DFT results

| Compound | Space group | Case | Functional | Remark | Calculated HOMO-LUMO gap [eV] |
|---|---|---|---|---|---|
| Cd<sub>3</sub>S<sub>2</sub>Te<sub>2</sub>Zn | Pmm2 | neutral Te-on-Cd antisite defect (next to 4 S), supercell size: 32 atoms | PBEsol | - | 0.000 |
| Mn4SnO8 | C2/m | neutral Mn vacancy (4-fold site), 26-atom cell | OFR2 | not the ground state | 0.084 |